Simulation summary

r2SCAN+rVV10 predicts that TlB3O5 (P212121) has a magnetization M of 0.00 Bohr magnetons per atom.